Simulation summary

Within HSE06, the random-alloy phase of InAs0.511P0.489 (F-43m, No. 216) is found to have a calculated band gap of 0.89 eV.
P4/mmm BaNb4O6(100) on Pnnm FeP2(101) was studied in r2SCAN+rVV10 with HSE06 band edges (remark: this method failed a lab check: a barrier's change between two metals on one substrate), where its electron barrier equals 0.92 eV and its hole barrier equals 0.70 eV.